DFT results

Within r²SCAN with HSE06 band edges, substitutional Mn on the Zn site in Ca2N2Zn (I4/mmm) (remark: further charges may be stable) is found to have a transition level above valence band (+1/0) of 0.43 eV, a transition level below conduction band (+1/0) of 1.22 eV, a transition level above valence band (0/-1) of 1.20 eV and a transition level below conduction band (0/-1) of 0.45 eV.
As2IrSi3 (P1) was studied in r²SCAN (remark: signs depend on the cell's orientation), where its Pockels coefficient (r62) equals 0.34 pm/V, its Pockels coefficient (r13) equals 0.31 pm/V, its Pockels coefficient (r22) equals -0.31 pm/V, its Pockels coefficient (r52) equals 0.29 pm/V, its Pockels coefficient (r41) equals 0.29 pm/V and its Pockels coefficient (r43) equals 0.22 pm/V.
Within r²SCAN+U, FeClF (P42/mmc) is found to have a Neel temperature of 41 K, a mean field temperature of 106 K, a Curie Weiss temperature of -113 K, a magnon bandwidth of 15 meV and a fastest magnon speed of 6.8 km/s.
GeIr2Y6 (Immm) was studied in r²SCAN, where its mean interband ε2 from 800 to 2500 nm equals 35.
Ba2Lu2O5 (P4/mmm) (-3% biaxial strain in the (001) plane) was studied in PBEsol, where its energy relative to the unstrained cell equals 22.69 meV/atom and its mean in-plane stress, positive in tension equals -7.205 GPa.
Within HSE03, a (001) thin film of PdV (about 12 Å thick, with Co for the outermost Pd) is found to have a calculated band gap of 0.00 eV.
Within r²SCAN, Ca2Rh2Hg (Immm) is found to have a lowest optical phonon at the zone centre (negative if imaginary) of 75.15 cm⁻¹.
Substitutional Mn on the Th site in ThNI (thorium nitride iodide) (P4/nmm) was studied in r²SCAN+rVV10 with HSE06 band edges (remark: further charges may be stable), where its transition level above valence band (+1/0) equals 0.39 eV, its transition level below conduction band (+1/0) equals 3.32 eV, its transition level above valence band (0/-1) equals 0.56 eV, its transition level below conduction band (0/-1) equals 3.15 eV, its transition level above valence band (-1/-2) equals 2.79 eV and its transition level below conduction band (-1/-2) equals 0.93 eV.